Crystal, Space group, Method, Result, experiment
tetragonal ScYSi (001), I4/mmm, r2SCAN, work function φ 2.61 eV, -
monoclinic KCuH2Se2O6Cl, P2/c, r²SCAN+U, H–O nearest-neighbor distance 1.00 Å; Se–O nearest-neighbor distance 1.70 Å; Cu–O nearest-neighbor distance 1.97 Å; Cu–Cl nearest-neighbor distance 2.57 Å; K–O nearest-neighbor distance 2.76 Å, -
Zn2Fe2OTe3, P-4m2, r2SCAN, total magnetic moment per atom 0.00 μB/atom, -
cubic Sn6Rh7Sc4, Im-3m, r2SCAN, average Bader volume per Sc atom 11.3 Å3; average Bader volume per Rh atom 20.3 Å3; average Bader volume per Sn atom 20.5 Å3, -
cubic IrCoZrSc, F-43m, r2SCAN, Sc 3d electron count per atom (filled states) 1.9; E_F-referenced center of mass of the occupied Sc 3d partial DOS -2.57 eV; Zr 4d electron count per atom (filled states) 3.1; E_F-referenced center of mass of the occupied Zr 4d partial DOS -2.80 eV; Co 3d electron count per atom (filled states) 7.8; E_F-referenced center of mass of the occupied Co 3d partial DOS -2.23 eV, -
orthorhombic SnPdNb6, Cmmm, r2SCAN, 4d-projected local density of states at the Fermi level per eV per niobium atom 0.91; 4d-projected local density of states at the Fermi level per eV per palladium atom 0.51; 5s-projected local density of states at the Fermi level per eV per tin atom 0.025; 5p-projected local density of states at the Fermi level per eV per tin atom 0.19, -
tetragonal Sn2RhNiLa, P4/nmm, PET-OMat-S (machine-learned potential), V/N 21.2 Å3/atom, -
triclinic AlRbBr5Cl, P1, vdW-DF3-opt1, E_f -1.39 eV/atom, -
hexagonal Pd3Ta, P63/mmc, vdW-DF3-opt2, theoretical band gap 0.00 eV, -
orthorhombic FeLa2N3, Immm, r2SCAN, average Bader volume per La atom 18.7 Å3; average Bader volume per Fe atom 11.6 Å3; average Bader volume per N atom 13.6 Å3, -
orthorhombic CaBi2Ta2O9 (calcium bismuth tantalate), Cmc21, r2SCAN, Ta–O nearest-neighbor distance 1.88 Å; Bi–O nearest-neighbor distance 2.17 Å; Ca–O nearest-neighbor distance 2.36 Å, -
PbS, Pnma, HSE06, theoretical band gap 1.69 eV, "PbS (phase not stated): band gap = 0.41 eV (direct, bulk)"